Crystal, Symmetry, Method, Result
Co3Cu2, Immm, GGA-PBE, volume of the unit cell (10 atoms) 113.3 Å³
F6 Pd1 Tl2, Fm-3m, GGA-PBEsol, volume of the unit cell 620.7 Å³; number of formula units Z 4
Na1 Rh1 Se2, R3m, Hartree-Fock, volume of the unit cell (hexagonal axes) 261.8 Å³; number of atoms in the cell 12
manganese gallium nitride, Pm-3m, LDA, volume of the unit cell 50.44 Å³; number of atoms in the cell 5
MgV2TaO6, R3, GGA-PBEsol, "volume of the unit cell (hexagonal axes, 30 atoms) 317.6 Å³"
Bi1 S2 Sb3 Se2 Te2, Pm, rev-vdW-DF2, volume of the unit cell (Z = 1) 286.8 Å³
Lu3Mn2Si3, Cmcm, GGA-PBE, volume of the unit cell (32 atoms) 577.6 Å³
Ag5 Au2 Ba4, P2/m, r²SCAN, volume of the unit cell 337.1 Å³; number of formula units Z 1
Cl4 Li10 N1 P1, Pm, GGA-PBE, volume of the unit cell 260.0 Å³; number of atoms in the cell 16
Al2 As1 In1 P2, Cm, GGA-PBEsol, volume of the unit cell (Z = 2) 272.8 Å³
ordered Cs0.5K0.5MgF3, P4/mmm, r²SCAN, volume of the unit cell 136.2 Å³; number of atoms in the cell 10
Au2 Hg1 S3 Se1 Si1, Cm, LDA, volume of the unit cell (Z = 2) 341.0 Å³
LiYTe2, P3m1, GGA-PBEsol, volume of the unit cell 121.1 Å³; number of formula units Z 1
Mn2 O5 V1, C2/c, r²SCAN, volume of the unit cell 389.1 Å³; number of atoms in the cell 32
Mo1 Pt4 Si6 Ta1, Pm, GGA-PBE, volume of the unit cell 182.7 Å³; number of atoms in the cell 12
HfMoN2, P-6m2, GGA-PBEsol, volume of the unit cell (Z = 1) 42.92 Å³